We ran PET-OMAD-S (machine-learned potential) on monoclinic Sn₂Cd₃Se₂Te₃ [C2/m, #12] and found that its K_0 is 51 GPa.

When monoclinic La-Zn-Ga compound La₂ZnGa₂ [C2/m, #12] is calculated with r²SCAN, the K_0 is 56 GPa.

When orthorhombic magnesium lanthanum nitride (MgLa₃N) [Pmmm, #47] is calculated with r²SCAN, the K_0 is 43 GPa.

When Ni(OH)2 (P-3m1) is measured, the bulk modulus is 88 GPa. We ran r²SCAN+U+rVV10 on Ni(OH)2 [P-3m1] and found that its K_0 is 73 GPa.

When tetragonal Mg-Cu-Sn compound Mg₂CuSn [P4/mmm, #123] is calculated with GGA-PBEsol, the K_0 is 58 GPa.

We ran r²SCAN on Ag2BeSiO4 [I-4] and found that its K_0 is 141 GPa.

We ran r²SCAN on hexagonal Al₅C₃N [P6₃mc, #186] and found that its K_0 is 176 GPa.

We ran r²SCAN on orthorhombic Sc-Hf-Ga compound ScHf₂Ga₃ [Imm2, #44] and found that its K_0 is 114 GPa.